Calculated properties

Q: What does DFT-r2SCAN give for Ti2Ga3 [P4/m]?
A: The per-atom electron population of the occupied Ti(3d) states is 3.0, the DOS-weighted average of E − E$_F$ over occupied Ti 3d states is -1.57 eV, the per-atom electron population of the occupied Ga(4s) states is 1.1, the DOS-weighted average of E − E$_F$ over occupied Ga 4s states is -6.77 eV, the per-atom electron population of the occupied Ga(4p) states is 2.3 and the DOS-weighted average of E − E$_F$ over occupied Ga 4p states is -3.57 eV.